Computed values

We ran PBEsol on NaLiTa2O6 (R3) and found that its volume of the conventional unit cell (hexagonal axes) is 339.9 Å³ and its number of formula units Z is 3.

We ran r2SCAN on Ir6Fe3Ni5 (Amm2) (remark: doubtful) and found that its unit cell volume (Z = 2) is 353.1 Å³.

We ran PBEsol on Cd3Mg2STe4 (R3m) and found that its volume of the unit cell (hexagonal axes) is 950.9 Å³ and its number of formula units Z is 3.

When CuAu-ordered InGaSb2 is calculated with PBE, the unit cell volume is 131.8 Å³ and the number of formula units Z is 1.

We ran r2SCAN on Sc3Al2AgSe8 (R3m) and found that its cell volume (hexagonal axes) is 1003 Å³ and its number of formula units Z is 3.

We ran LDA on CaAl2Si2-type BaMg2As2 (P-3m1) and found that its volume of the conventional unit cell (Z = 1) is 128.6 Å³.

We ran r2SCAN on ScAl2CON (R-3m) and found that its unit cell volume (hexagonal axes) is 400.3 Å³ and its number of atoms in the cell is 36.

When TiIrGe (Pnma) is calculated with r2SCAN, the unit-cell volume (12 atoms) is 182.7 Å³.

We ran SCAN on Hf2ZrTiO8 (I-4) and found that its unit-cell volume is 259.3 Å³ and its number of formula units Z is 2.

We ran PET-OMat-S (machine-learned potential) on TaMnFe (Amm2) and found that its cell volume V is 309.1 Å³, its number of atoms in the cell is 24 and its volume per atom is 12.88 Å³.

We ran MACE-MPA-0 (machine-learned potential) on BaAuInAs2 (P3m1) and found that its unit cell volume (Z = 1) is 142.6 Å³.

We ran r2SCAN on Mg2Sn2As3P (C2) and found that its unit cell volume is 431.4 Å³, its number of formula units Z is 2 and its volume per atom is 26.96 Å³.

We ran HSE06 on Ca2Ni3Au (R-3m) and found that its conventional cell volume (hexagonal axes) is 301.6 Å³ and its number of formula units Z is 3.

We ran optB88-vdW on CsHg (Pm-3m) and found that its volume of the conventional unit cell (Z = 1) is 94.09 Å³ and its volume per atom is 47.04 Å³.

We ran r2SCAN on Sn (Pm-3m) and found that its unit-cell volume is 28.52 Å³ and its number of atoms in the cell is 1.

We ran r²SCAN+U+rVV10 on Co2CrBr6 (Pc) and found that its unit cell volume is 440.6 Å³ and its number of atoms in the cell is 18.